First-principles data

r²SCAN run on 1:2 ordered perovskite Ba3ZnTa2O9 finished: density-of-states mass of conduction electrons = 1.0 m₀, 300 K effective density of conduction-band states NC = 2.5e+19 cm^-3, energy separation to the next conduction band = 0.12 eV, mh* = 2.0 m₀, hole DOS mass mdh = 8.1 m₀, 300 K effective density of valence-band states NV = 5.8e+20 cm^-3
r²SCAN run on AgGaS2 (Pna21, orthorhombic) finished: density-of-states mass of conduction electrons = 0.19 m₀, 300 K effective density of conduction-band states NC = 2e+18 cm^-3, energy separation to the next conduction band = 1.17 eV, mh* = 1.1 m₀, hole DOS mass mdh = 1.4 m₀, 300 K effective density of valence-band states NV = 4.2e+19 cm^-3
r²SCAN+rVV10 run on C7H7MnN7O (Cc, monoclinic) finished: density-of-states mass of conduction electrons = 7.0 m₀, 300 K effective density of conduction-band states NC = 4.6e+20 cm^-3, energy of the next same-spin conduction band above the lowest conduction band = 0.08 eV, mh* = 21 m₀, hole DOS mass mdh = 12 m₀, 300 K effective density of valence-band states NV = 9.9e+20 cm^-3
r²SCAN run on CsRh3S5 (C2/m, monoclinic) finished: density-of-states mass of conduction electrons = 2.8 m₀, 300 K effective density of conduction-band states NC = 1.2e+20 cm^-3, energy separation to the next conduction band = 0.11 eV, mh* = 2.1 m₀, hole DOS mass mdh = 3.9 m₀, 300 K effective density of valence-band states NV = 1.9e+20 cm^-3
r²SCAN+rVV10 run on NaYGeCl6 (P-31c, trigonal) finished: density-of-states mass of conduction electrons = 15 m₀, 300 K effective density of conduction-band states NC = 1.5e+21 cm^-3, energy separation to the next conduction band = 0.00 eV, mh* = 11 m₀, hole DOS mass mdh = 19 m₀, 300 K effective density of valence-band states NV = 2e+21 cm^-3
r²SCAN run on SrLa4ON4 (I4/m, tetragonal) finished: density-of-states mass of conduction electrons = 1.0 m₀, 300 K effective density of conduction-band states NC = 2.5e+19 cm^-3, energy separation to the next conduction band = 0.72 eV, mh* = 0.97 m₀, hole DOS mass mdh = 4.9 m₀, 300 K effective density of valence-band states NV = 2.7e+20 cm^-3
r²SCAN+U run on SrV2O4 (Pmmn) finished: density-of-states mass of conduction electrons = 5.8 m₀, 300 K effective density of conduction-band states NC = 3.5e+20 cm^-3, energy of the next same-spin conduction band above the lowest conduction band = 0.04 eV, mh* = 3.7 m₀, hole DOS mass mdh = 5.3 m₀, 300 K effective density of valence-band states NV = 3.1e+20 cm^-3
r²SCAN+rVV10 run on LaPdBi (F-43m) finished: density-of-states mass of conduction electrons = 2.5 m₀, 300 K effective density of conduction-band states NC = 1e+20 cm^-3, energy separation to the next conduction band = 1.58 eV, mh* = 0.24 m₀, hole DOS mass mdh = 0.60 m₀, 300 K effective density of valence-band states NV = 1.2e+19 cm^-3
r²SCAN+rVV10 run on C3H5N7O5 (P21) finished: density-of-states mass of conduction electrons = 11 m₀, 300 K effective density of conduction-band states NC = 8.6e+20 cm^-3, energy separation to the next conduction band = 0.00 eV, mh* = 44 m₀, hole DOS mass mdh = 28 m₀, 300 K effective density of valence-band states NV = 3.7e+21 cm^-3
r²SCAN+U run on K3VF6 (C2/m, monoclinic) finished: density-of-states mass of conduction electrons = 22 m₀, 300 K effective density of conduction-band states NC = 2.6e+21 cm^-3, energy of the next same-spin conduction band above the lowest conduction band = 2.11 eV, energy separation to the opposite-spin conduction band minimum = 1.25 eV, hole DOS mass mdh = 17 m₀, 300 K effective density of valence-band states NV = 1.8e+21 cm^-3
r²SCAN+rVV10 run on BaTbAgTe3 (Cmcm) finished: density-of-states mass of conduction electrons = 0.65 m₀, 300 K effective density of conduction-band states NC = 1.3e+19 cm^-3, energy separation to the next conduction band = 0.25 eV, mh* = 0.44 m₀, hole DOS mass mdh = 0.50 m₀, 300 K effective density of valence-band states NV = 8.8e+18 cm^-3
r²SCAN run on CaCd2ZnO4 (P2/m, monoclinic) finished: density-of-states mass of conduction electrons = 0.25 m₀, 300 K effective density of conduction-band states NC = 3.1e+18 cm^-3, energy separation to the next conduction band = 4.28 eV, mh* = 1.1 m₀, hole DOS mass mdh = 4.9 m₀, 300 K effective density of valence-band states NV = 2.7e+20 cm^-3
r²SCAN+rVV10 run on C10H5BrCl2N2 (P21, monoclinic) finished: density-of-states mass of conduction electrons = 6.7 m₀, 300 K effective density of conduction-band states NC = 4.3e+20 cm^-3, energy separation to the next conduction band = 0.17 eV, mh* = 4.3 m₀, hole DOS mass mdh = 5.2 m₀, 300 K effective density of valence-band states NV = 2.9e+20 cm^-3
r²SCAN run on KTe3O6F (R-3, rhombohedral) finished: density-of-states mass of conduction electrons = 4.3 m₀, 300 K effective density of conduction-band states NC = 2.2e+20 cm^-3, energy separation to the next conduction band = 0.28 eV, mh* = 2.4 m₀, hole DOS mass mdh = 4.0 m₀, 300 K effective density of valence-band states NV = 2e+20 cm^-3
r²SCAN+rVV10 run on Na2ZrTeSe2 (C2/m, monoclinic) finished: density-of-states mass of conduction electrons = 2.9 m₀, 300 K effective density of conduction-band states NC = 1.3e+20 cm^-3, energy separation to the next conduction band = 0.06 eV, mh* = 0.52 m₀, hole DOS mass mdh = 0.55 m₀, 300 K effective density of valence-band states NV = 1e+19 cm^-3
r²SCAN+U run on Li2AgNiCl6 (P1, triclinic) finished: density-of-states mass of conduction electrons = 3.6 m₀, 300 K effective density of conduction-band states NC = 1.7e+20 cm^-3, energy of the next same-spin conduction band above the lowest conduction band = 2.24 eV, mh* = 4.9 m₀, hole DOS mass mdh = 5.4 m₀, 300 K effective density of valence-band states NV = 3.2e+20 cm^-3
r²SCAN+U run on Na3Fe(SO4)3 (R-3, rhombohedral) finished: density-of-states mass of conduction electrons = 25 m₀, 300 K effective density of conduction-band states NC = 3.2e+21 cm^-3, energy of the next same-spin conduction band above the lowest conduction band = 0.00 eV, energy separation to the opposite-spin conduction band minimum = 0.44 eV, hole DOS mass mdh = 17 m₀, 300 K effective density of valence-band states NV = 1.8e+21 cm^-3
r²SCAN run on Hf2ON2 (P1, triclinic) finished: density-of-states mass of conduction electrons = 0.65 m₀, 300 K effective density of conduction-band states NC = 1.3e+19 cm^-3, energy separation to the next conduction band = 0.62 eV, mh* = 2.8 m₀, hole DOS mass mdh = 5.1 m₀, 300 K effective density of valence-band states NV = 2.9e+20 cm^-3
r²SCAN+U+rVV10 run on C14H18Co2N2O14 (P-1, triclinic) finished: density-of-states mass of conduction electrons = 18 m₀, 300 K effective density of conduction-band states NC = 1.8e+21 cm^-3, energy of the next same-spin conduction band above the lowest conduction band = 0.39 eV, mh* = 22 m₀, in-plane mh* = 17 m₀, hole DOS mass mdh = 9.9 m₀
r²SCAN+U run on RbCaCeCl6 (P-31c) finished: density-of-states mass of conduction electrons = 36 m₀, 300 K effective density of conduction-band states NC = 5.4e+21 cm^-3, energy of the next same-spin conduction band above the lowest conduction band = 0.00 eV, energy separation to the opposite-spin conduction band minimum = 0.83 eV, hole DOS mass mdh = 25 m₀, 300 K effective density of valence-band states NV = 3.1e+21 cm^-3
r²SCAN+U+rVV10 run on NiFe2Br6Cl2 (P-3, trigonal) finished: density-of-states mass of conduction electrons = 10 m₀, 300 K effective density of conduction-band states NC = 8.5e+20 cm^-3, energy of the next same-spin conduction band above the lowest conduction band = 0.02 eV, energy separation to the opposite-spin conduction band minimum = 0.58 eV, mh* = 2.3 m₀, hole DOS mass mdh = 3.0 m₀
r²SCAN run on LiNbO3-type ZnSnO3 finished: density-of-states mass of conduction electrons = 0.23 m₀, 300 K effective density of conduction-band states NC = 2.7e+18 cm^-3, energy separation to the next conduction band = 4.43 eV, mh* = 3.4 m₀, hole DOS mass mdh = 7.3 m₀, 300 K effective density of valence-band states NV = 5e+20 cm^-3
r²SCAN run on AgBSe2 (Cc, monoclinic) finished: density-of-states mass of conduction electrons = 1.4 m₀, 300 K effective density of conduction-band states NC = 4.2e+19 cm^-3, energy separation to the next conduction band = 1.50 eV, mh* = 0.88 m₀, hole DOS mass mdh = 0.95 m₀, 300 K effective density of valence-band states NV = 2.3e+19 cm^-3
r²SCAN+rVV10 run on FrSH (I4/m, tetragonal) finished: density-of-states mass of conduction electrons = 0.30 m₀, 300 K effective density of conduction-band states NC = 4.2e+18 cm^-3, energy separation to the next conduction band = 0.01 eV, mh* = 1.8 m₀, hole DOS mass mdh = 2.1 m₀, 300 K effective density of valence-band states NV = 7.5e+19 cm^-3
r²SCAN+U run on Co2P3O10 (P-1, triclinic) finished: density-of-states mass of conduction electrons = 22 m₀, 300 K effective density of conduction-band states NC = 2.5e+21 cm^-3, energy of the next same-spin conduction band above the lowest conduction band = 0.59 eV, mh* = 37 m₀, hole DOS mass mdh = 13 m₀, 300 K effective density of valence-band states NV = 1.1e+21 cm^-3
r²SCAN+rVV10 run on CsBi2Br7 (P-1, triclinic) finished: density-of-states mass of conduction electrons = 3.8 m₀, 300 K effective density of conduction-band states NC = 1.9e+20 cm^-3, energy separation to the next conduction band = 0.00 eV, mh* = 5.5 m₀, hole DOS mass mdh = 5.4 m₀, 300 K effective density of valence-band states NV = 3.1e+20 cm^-3
r²SCAN+U run on LiCrF4 (I41md, tetragonal) finished: density-of-states mass of conduction electrons = 7.4 m₀, 300 K effective density of conduction-band states NC = 5.1e+20 cm^-3, energy of the next same-spin conduction band above the lowest conduction band = 0.27 eV, energy separation to the opposite-spin conduction band minimum = 1.08 eV, mh* = 25 m₀, hole DOS mass mdh = 22 m₀
r²SCAN run on Rb6Be8O11 (P-1) finished: density-of-states mass of conduction electrons = 0.51 m₀, 300 K effective density of conduction-band states NC = 9.2e+18 cm^-3, energy separation to the next conduction band = 1.53 eV, mh* = 10 m₀, hole DOS mass mdh = 10 m₀, 300 K effective density of valence-band states NV = 8.5e+20 cm^-3
r²SCAN+rVV10 run on C2H4LiO5P (P21/c) finished: density-of-states mass of conduction electrons = 8.5 m₀, 300 K effective density of conduction-band states NC = 6.2e+20 cm^-3, energy separation to the next conduction band = 0.00 eV, mh* = 16 m₀, hole DOS mass mdh = 15 m₀, 300 K effective density of valence-band states NV = 1.5e+21 cm^-3
r²SCAN run on K2HfH6 (P-62m, hexagonal) finished: density-of-states mass of conduction electrons = 11 m₀, 300 K effective density of conduction-band states NC = 9.7e+20 cm^-3, energy separation to the next conduction band = 0.00 eV, mh* = 3.3 m₀, hole DOS mass mdh = 5.9 m₀, 300 K effective density of valence-band states NV = 3.6e+20 cm^-3
r²SCAN run on BaTa(PO4)2 (C2/m, monoclinic) finished: density-of-states mass of conduction electrons = 3.9 m₀, 300 K effective density of conduction-band states NC = 1.9e+20 cm^-3, energy of the next same-spin conduction band above the lowest conduction band = 0.12 eV, mh* = 15 m₀, hole DOS mass mdh = 18 m₀, 300 K effective density of valence-band states NV = 1.9e+21 cm^-3
r²SCAN+U run on TiV2O4 (Fd-3m) finished: density-of-states mass of conduction electrons = 8.9 m₀, 300 K effective density of conduction-band states NC = 6.7e+20 cm^-3, energy of the next same-spin conduction band above the lowest conduction band = 0.00 eV, mh* = 11 m₀, hole DOS mass mdh = 9.7 m₀, 300 K effective density of valence-band states NV = 7.5e+20 cm^-3